We ran PET-MAD-S 1.6 (machine-learned potential) on Ga₃AlN₃P [#6] (remark: without LO-TO splitting) and found that its top optical phonon is 655 cm⁻¹.